Calculated properties

crystal; space group; case; method; lowest static mode wavenumber in the superlattice at 300 K from SCPH using a machine-learned force field [1/cm]; static ω of the softest cell-doubling phonon (T = 300 K, SCPH, ML potential) [1/cm]; lattice anharmonicity σ for thermal plus zero-point displacements at 300 K by SCPH with a machine-learning force field; vibrational free energy at 300 K from SCPH with a machine-learned potential [meV atom⁻¹]; dynamical stabilization temperature (SCPH, machine-learned potential) [K]; degree of anharmonicity σ at 300 K from SCPH with a machine-learning interatomic potential, neglecting zero-point vibrations
Ti3GeN2; P63/mmc; temperature: 300; PET-MAD, anharmonic (SCPH), on a structure that the potential relaxed and DFT didn't; 45; 45; 0.18; 34.4; 0.0; 0.17